[r2SCAN+D3(BJ)] barium aluminum tantalate (Ba2AlTaO6) in Fm-3m: cell volume V (40 atoms) = 502.6 Å³
[r2SCAN+rVV10] zinc-blende gallium nitride in F-43m: cell volume V (Z = 4) = 90.43 Å³, volume per atom = 11.30 Å³
[SOGGA11] BaV2P2 in I4/mmm: cell volume V (10 atoms) = 205.9 Å³, volume per atom = 20.59 Å³
[SevenNet-0 (machine-learned potential)] CaCd2P2 in P-3m1: cell volume V (5 atoms) = 114.3 Å³
[rev-vdW-DF2] Pb2Bi2Se5 in P-3m1: cell volume V (9 atoms) = 262.3 Å³
[PET-OMat-S+D3(BJ) (machine-learned potential)] ZrSn3S8 in P2/m: cell volume V = 269.7 Å³, number of atoms in the cell = 12, volume per atom = 22.48 Å³
[PET-MAD-S 1.6 (machine-learned potential)] LaSr2Ca3 in P4/mmm: cell volume V = 273.2 Å³, number of formula units Z = 1
[HSE06+D3] Sb2Se2Te in R-3m: cell volume V (hexagonal axes) = 430.5 Å³, number of formula units Z = 3
[DFT-r2SCAN] Ga3O3N in P-6: cell volume V = 361.5 Å³, number of atoms in the cell = 28, volume per atom = 12.91 Å³
[PET-OMAD-S (machine-learned potential)] α-tin: cell volume V = 278.3 Å³, number of atoms in the cell = 8, volume per atom = 34.79 Å³
[rSCAN] BaPbSe2 in P4/mmm: cell volume V (Z = 1) = 132.4 Å³
[DFT-r2SCAN] ZnIn4P4Se in R3m: cell volume V (hexagonal axes, 30 atoms) = 758.0 Å³
[r2SCAN+U] NaMnOF in P3m1: cell volume V = 52.68 Å³, number of formula units Z = 1
[DFT (LDA)] molybdenum ditelluride (MoTe2) in P63mc: cell volume V = 140.0 Å³, number of atoms in the cell = 6
[PBE+U] Cs2NaNi3F12 in C2/m: cell volume V = 563.8 Å³, number of atoms in the cell = 36
[DFT-HSE06] SrZnInGa2 in Imm2: cell volume V (10 atoms) = 226.5 Å³
[DFT-PBE] Ho2Mn9B4C2 in P6/mmm: cell volume V (Z = 1) = 200.4 Å³, volume per atom = 11.79 Å³
[DFT-r2SCAN] NdGeSi in Cmcm: cell volume V = 274.6 Å³, number of formula units Z = 4
[r2SCAN+rVV10] AuSn2Sb in R3m: cell volume V (hexagonal axes) = 310.9 Å³, number of atoms in the cell = 12, volume per atom = 25.91 Å³
[DFT (LDA)] RbTe in Pbam: cell volume V (8 atoms) = 282.6 Å³
[DFT-r2SCAN] PrFeSi in P4/nmm (remark: doubtful: the cell isn't fully relaxed): cell volume V = 118.9 Å³, number of atoms in the cell = 6
[r2SCAN+SOC] Ti6RuTeSe in P-6: cell volume V = 152.4 Å³, number of atoms in the cell = 9, volume per atom = 16.93 Å³
[DFT-r2SCAN] HfIrZn in Cmcm: cell volume V = 200.6 Å³, number of atoms in the cell = 12, volume per atom = 16.72 Å³
[DFT-r2SCAN] Gd3Al2 in P42/mnm: cell volume V (Z = 4) = 530.6 Å³, volume per atom = 26.53 Å³
[DFT-PBE] HfW2O6 in C2: cell volume V (18 atoms) = 253.8 Å³
[PET-OMat-S (machine-learned potential)] TiNbAlC in P-3m1: cell volume V = 115.4 Å³, number of atoms in the cell = 8
[DFT-PBEsol] PZT 50/50 (Pb2ZrTiO6) in P4/mmm: cell volume V (10 atoms) = 131.2 Å³
[SevenNet-l3i5+D3(BJ) (machine-learned potential)] selenium dioxide (SeO2) in P41212: cell volume V = 179.5 Å³, number of formula units Z = 4
[DFT-PBEsol] HfZr7C4O in R3m: cell volume V (hexagonal axes, Z = 3) = 593.8 Å³
[DFT-r2SCAN] Ir2Co2NiAl5 in P2/m: cell volume V (Z = 1) = 123.0 Å³
[DFT-r2SCAN] NaTa6W7Sb2 in P4/mmm: cell volume V = 291.8 Å³, number of atoms in the cell = 16
[DFT-PBEsol] Li3Ba2SrAsSb2 in Amm2: cell volume V = 517.5 Å³, number of atoms in the cell = 18